First-principles data

Formula  Space group  Theory  Result
GaAl3BaO7  #173  r2SCAN meta-GGA  unit-cell volume (Z = 2) 285.7 Å³; volume per atom 11.90 Å³
CaCuIn2  Cmcm  HISS  unit-cell volume (Z = 4) 358.9 Å³
TaRbOI2Br2  #5  HSE06+D3(BJ)  unit-cell volume 414.1 Å³; number of atoms in the cell 14; volume per atom 29.58 Å³
PaTmPb2S6  #146  r²SCAN+rVV10  unit-cell volume (hexagonal axes) 792.3 Å³; number of atoms in the cell 30
AlIn4As5  #8  HSE06 hybrid DFT  unit-cell volume 543.3 Å³; number of formula units Z 2; volume per atom 27.17 Å³
Sc3Ga5BAl3N12  P31m  r²SCAN+D3(BJ)-ATM  unit-cell volume (Z = 1) 270.1 Å³
Sn2IrCd  #63  r2SCAN meta-GGA  unit-cell volume 335.5 Å³; number of formula units Z 4; volume per atom 20.97 Å³
CsMnVF6  Imma  PBE+U  unit-cell volume (36 atoms) 632.9 Å³